Compound & Space group & Theory & Hole mass (in the ab plane) [m_e] & Hole mass (along c) [m_e] \\
\hline
trigonal ordered SrCd$_{0.5}$Zn$_{0.5}$OSe & P3m1 & r2SCAN & 0.71 & 31 \\